When Li6NBrCl2 (C2/m) is calculated with DFT (r2SCAN), the cell volume is 341.8 Å³ and the number of atoms in the cell is 20.
We ran DFT-PBEsol on Mg2Cd2Se3Te (Pm) and found that its unit cell volume is 229.0 Å³ and its number of atoms in the cell is 8.
When tetragonal Au₂CdO₄ (I4₁/a, #88) is calculated with MACE-MPA-0 (machine-learned potential), the unit-cell volume (Z = 4) is 376.2 Å³.
When orthorhombic Rb₂GaAlH₄ (Pmma, #51) is calculated with DFT (r2SCAN), the cell volume V (16 atoms) is 330.4 Å³.
We ran DFT (r2SCAN) on monoclinic GdYRu₂Si₄ (Pm, #6) and found that its conventional cell volume is 141.9 Å³, its number of formula units Z is 1 and its volume per atom is 17.74 Å³.
We ran PET-OMat-S (machine-learned potential) on tetragonal Hf₂Ge (I4/mcm, #140) and found that its unit cell volume is 233.2 Å³ and its number of formula units Z is 4.
When trigonal Ga₄TeSSe₂ (P3m1, #156) is calculated with r2SCAN+D3(BJ), the volume of the conventional unit cell (8 atoms) is 201.2 Å³.
When Ru2PtNiAl4 (P4/mmm) is calculated with PET-OMat-S (machine-learned potential), the cell volume V (Z = 1) is 107.8 Å³.
When tetragonal LiSi₂B (P4₂/ncm, #138) is calculated with DFT-PBE, the conventional cell volume (Z = 4) is 210.4 Å³.
We ran hybrid DFT (HSE06) on monoclinic MgZnSe₂ (Cm, #8) and found that its unit cell volume is 394.1 Å³, its number of formula units Z is 4 and its volume per atom is 24.63 Å³.
When orthorhombic IrCo (Fddd, #70) is calculated with r2SCAN+rVV10, the unit cell volume (16 atoms) is 199.8 Å³ and the volume per atom is 12.48 Å³.
We ran DFT (r2SCAN) on tetragonal Nb₄Ni₁₄PbSb₂ (I4/mmm, #139) and found that its conventional cell volume is 606.9 Å³, its number of atoms in the cell is 42 and its volume per atom is 14.45 Å³.
We ran rigid-ion Morse (force field) on tetragonal Ba₂TiSnO₆ (P4/mmm, #123) and found that its unit cell volume (10 atoms) is 134.2 Å³.
When monoclinic Be₅P₄N₁₀ (Cm, #8) is calculated with DFT-PBE, the unit cell volume is 323.0 Å³ and the number of formula units Z is 2.
When PdSn2 (I41/acd) is calculated with BLYP, the unit cell volume is 1168 Å³ and the number of formula units Z is 16.
We ran DFT (r2SCAN) on monoclinic Ag₂Au₃In (C2, #5) and found that its unit cell volume (12 atoms) is 216.7 Å³.
We ran DFT (LDA) on tetragonal LaRu₂SiAs (I4mm, #107) and found that its volume of the conventional unit cell (Z = 2) is 174.4 Å³.
We ran vdW-DF-cx on alpha-SnS (Pnma) (remark: doubtful: it relaxed to a cell whose proportions differ from the given one's by over 8%) and found that its unit cell volume (Z = 4) is 188.3 Å³.
When Sr2N (R-3m) is calculated with rev-vdW-DF2, the volume of the conventional unit cell (hexagonal axes) is 259.8 Å³ and the number of atoms in the cell is 9.
When tetragonal Pd₈In (I4/mmm, #139) is calculated with DFT (r2SCAN), the unit cell volume is 277.5 Å³ and the number of atoms in the cell is 18.
When Al4BSb5 (R3m) is calculated with WC, the cell volume V (hexagonal axes) is 823.6 Å³ and the number of formula units Z is 3.
When rhombohedral In₆AlP₂Sb₅ (R3m, #160) is calculated with PET-MAD-S 1.6 (machine-learned potential), the cell volume V (hexagonal axes) is 1314 Å³ and the number of atoms in the cell is 42.
We ran DFT (r2SCAN) on orthorhombic La₃AlC₃ (Pnma, #62) and found that its cell volume is 520.2 Å³, its number of formula units Z is 4 and its volume per atom is 18.58 Å³.
We ran MACE-MPA-0 (machine-learned potential) on YNi3Cu2 (P6/mmm) and found that its unit-cell volume is 85.23 Å³ and its number of formula units Z is 1.